LiCaSb (space group Pnma) | HSE | high-frequency dielectric constant 8.92 | refractive index 2.99 | birefringence δ 0.044 | normal-incidence reflectance below the band gap 0.248 | clamped-ion polarisability 12.8 Å³ per formula unit
BaPtPuS3 (space group Cmcm) | r²SCAN | band center ε_5f − E_VBM of occupied Pu states -1.61 eV | S 3p PDOS per atom integrated over occupied states 4.7 | band center ε_3p − E_VBM of occupied S states -3.61 eV
C8H8Cl2O6 (space group P21/c) | r2SCAN+rVV10 | average Bader volume of C 8.3 Å3 | average Bader volume of H 2.6 Å3 | average Bader volume of O 17.2 Å3 | average Bader volume of Cl 26.9 Å3
Pb6LaO7Cl (space group C2/m) | r2SCAN+rVV10 | CB effective mass m_n* within the layers 0.53 m_e | m*_DOS (electrons) 0.68 m_e | CB effective density of states at room temperature 1.4e+19 cm^-3 | energy separation to the next conduction band 0.26 eV | effective mass of holes 3.1 m_e | effective mass of holes within the layers 2.3 m_e
Y2Fe5B4 (space group Fmmm) | r²SCAN | resistivity × MFP, worst axis 38.2 ×10⁻¹⁶ Ω m² | spin polarization of the current 4 %
YbCuBi (space group P63mc) | r²SCAN | 1D u_rms(Yb) at 298 K 0.104 Å | 1D u_rms(Cu) at 298 K 0.139 Å | 1D u_rms(Bi) at 298 K 0.091 Å
AgIn2Sn (space group P-3m1) | r²SCAN | electronic DOS at the Fermi energy 0.43 per eV per atom
YGa2AlN4 (space group I-4), with the lattice vectors of ScGa2AlN4 | GGA-PBEsol | min. optical phonon freq. at Γ (imag. as negative) 179.7 cm^-1 | average high-frequency dielectric constant 6.126 | orientationally averaged refractive index in the long-wavelength limit 2.475 | optical birefringence (extraordinary minus ordinary) 0.034
Pb2WO5 (space group C2/m) | r²SCAN | C44 7.6 GPa | C55 20.5 GPa | C66 13.3 GPa | C15 3.1 GPa | C25 4.7 GPa | C35 -16.0 GPa
Cs3MnS3 (space group Cmce) | r2SCAN+rVV10 | magnetization M 0.00 μ_B/atom
Al2SeO6 (space group Pnnm) | r²SCAN | ε(0) 9.1
CaF2 (space group Fm-3m), Nb substituting for Ca, 5% Nb | GGA-PBEsol (remark: doubtful: the cell isn't fully relaxed) | total magnetic moment per cell 1 μ_B | largest atomic spin magnetic moment 0.634 μ_B